{"compound": "NdCr4Al8", "space_group": "I4/mmm", "method": "r2SCAN meta-GGA", "theoretical density [g/cm³]": 4.38, "formation energy with respect to competing phases [meV/atom]": 4, "density of states at the Fermi level [per eV per atom]": 0.27}
{"compound": "Ru2NiAgAl6", "space_group": "Amm2", "system": "V(Ru)^{0} (next to 9 Al, 1 Ni and 4 Ru), cell size N_atoms = 30", "method": "r2SCAN meta-GGA", "DOS within ~0.4 eV of E_F [states/eV per atom]": 0.256}
{"compound": "WGe2", "space_group": "I4/mmm", "method": "r2SCAN meta-GGA", "plasma energy ħω_p along a [eV]": 2.6, "c-axis plasma frequency [eV]": 3.3}
{"compound": "YMg2Ir", "space_group": "Cmcm", "method": "r2SCAN meta-GGA", "EFG tensor eigenvalue V_zz for Y [×10²¹ V/m²]": 9.25, "η of the EFG at Y": 0.72, "EFG tensor eigenvalue V_zz for Mg [×10²¹ V/m²]": 1.62, "η of the EFG at Mg": 0.88, "absolute value of the nuclear quadrupole coupling constant of magnesium [MHz]": 7.80, "highest nuclear quadrupole resonance frequency of magnesium [MHz]": 2.10}
{"compound": "La3Pt4Al2", "space_group": "C2/m", "method": "r2SCAN meta-GGA", "remark": "metallic, and in good metals electrons carry most of the heat", "ratio of bulk modulus to shear modulus": 6.04, "speed of sound (longitudinal) [km/s]": 3.35, "v_t [km/s]": 1.23, "mean acoustic wave velocity [km/s]": 1.40, "θ_Debye [K]": 148, "κ_ph,min [W m⁻¹ K⁻¹]": 0.41}
{"compound": "Fe6CoGe", "space_group": "P4/mmm", "method": "PET-OMat-S (machine-learned potential)", "lowest optical phonon frequency at Γ (imaginary shown as negative) [cm⁻¹]": 125.0}
{"compound": "C13H14Cl2N2Pb (001)", "space_group": "P2_1/m", "system": "Cl termination above 2 H, from the bulk band edges", "method": "HSE06 hybrid DFT", "surface ionization potential [eV]": 6.26}
{"compound": "Sr2Pd2Cu15", "space_group": "R-3m", "method": "r2SCAN meta-GGA", "ρλ figure of merit along the worst transport axis [×10⁻¹⁶ Ω m²]": 15.6}
{"compound": "YPt8P2", "space_group": "C2/m", "method": "r2SCAN meta-GGA", "EFG tensor eigenvalue V_zz for Y [×10²¹ V/m²]": 5.73, "η of the EFG at Y": 0.65, "EFG tensor eigenvalue V_zz for P [×10²¹ V/m²]": -3.23, "η of the EFG at P": 0.60}
{"compound": "AlTe", "space_group": "R-3m", "method": "TASK", "calculated electronic band gap [eV]": 1.79}
{"compound": "heidornite (Na2Ca3B5O8(SO4)2(OH)2Cl)", "method": "r2SCAN meta-GGA", "electron effective mass m* [m_e]": 0.57}
{"compound": "Ti4Ta2WMo2", "space_group": "P-1", "method": "r2SCAN meta-GGA", "R at λ = 450 nm [%]": 50, "R at λ = 550 nm [%]": 52, "R at λ = 633 nm [%]": 59, "R at λ = 650 nm [%]": 60}
{"compound": "Ca2ScTaO6", "space_group": "P2_1/m", "method": "r2SCAN meta-GGA", "root-mean-square displacement of Ca along one axis at 298 K [Å]": 0.084, "root-mean-square displacement of Sc along one axis at 298 K [Å]": 0.063, "root-mean-square displacement of Ta along one axis at 298 K [Å]": 0.056, "root-mean-square displacement of O along one axis at 298 K [Å]": 0.081}
{"compound": "TiRuIr6", "space_group": "P4/mmm", "method": "r2SCAN meta-GGA", "first-neighbor distance r(Ir–Ir) [Å]": 2.68, "first-neighbor distance r(Ru–Ir) [Å]": 2.70, "first-neighbor distance r(Ti–Ir) [Å]": 2.72}
{"compound": "NiAgSn6", "space_group": "R-3", "method": "r2SCAN meta-GGA", "ρλ figure of merit along the worst transport axis [×10⁻¹⁶ Ω m²]": 16.2}
{"compound": "CsCuBeS2", "space_group": "Cmme", "method": "r2SCAN + SOC", "magnitude of the valence-band spin splitting [meV]": 0.00, "α (VB spin splitting) [eV Å]": 0.00, "CB spin splitting [meV]": 0.00, "k-linear conduction-band spin-splitting coefficient [eV Å]": 0.00}
{"compound": "YMn2B6", "space_group": "Immm", "method": "r2SCAN meta-GGA", "bulk modulus B_0 [GPa]": 207}
{"compound": "CSi7", "space_group": "P-4m2", "method": "r2SCAN meta-GGA", "theoretical density [g/cm³]": 2.495, "mean NN distance [Å]": 2.217, "unit-cell edge length a [Å]": 3.649, "c-axis length [Å]": 10.43, "⟨d_NN⟩ (C site, 4-fold coordination) [Å]": 2.076}
{"compound": "YNiGe3", "space_group": "Cmmm", "method": "r2SCAN meta-GGA", "EFG tensor eigenvalue V_zz for Y [×10²¹ V/m²]": -1.29, "η of the EFG at Y": 0.79, "EFG tensor eigenvalue V_zz for Ni [×10²¹ V/m²]": -3.44, "η of the EFG at Ni": 0.08, "absolute value of the nuclear quadrupole coupling constant of nickel [MHz]": 13.5, "highest nuclear quadrupole resonance frequency of nickel [MHz]": 6.74}
{"compound": "HfNAt", "system": "O substituting for N in a sheet, 1 in 8", "method": "SOGGA", "remark": "doubtful: it includes the strain energy of another functional's geometry", "substitution energy E_sub [eV]": -1.56}
{"compound": "Zn5S2SeTe2", "space_group": "R3m", "method": "PET-OMat-S (machine-learned potential)", "E_f [eV atom⁻¹]": -0.60}
{"compound": "BaMg2Sb2 (10-11) (P-3m1) covered by Ag (100) (Fm-3m), lattice match 3", "method": "r2SCAN+rVV10", "remark": "this method failed a lab check: work of separation", "work of separation per unit area [J/m2]": 1.01}
{"compound": "marcasite-type RuTe2", "space_group": "Pnnm", "method": "HSE06 + SOC", "intrinsic carrier concentration n_i at T = 600 K [cm⁻³]": 4.7e+15, "intrinsic carrier concentration n_i at T = 900 K [cm⁻³]": 2.6e+17}
{"compound": "Mg8GaAl2", "space_group": "Immm", "method": "r2SCAN meta-GGA", "R at λ = 450 nm [%]": 83, "R at λ = 550 nm [%]": 82, "R at λ = 633 nm [%]": 80, "R at λ = 650 nm [%]": 80}